Formula; Space group; System; Functional; Force from third-order IFCs as % of that from second-order IFCs at classical thermal displacements; Percentage share of four-phonon interactions in the scattering of heat-conducting phonons; Tunnelling contribution as a percentage of thermal conductivity
Y4Te2SeS4; C2/m; temp. 600 K; r²SCAN+rVV10; 25; 20; 14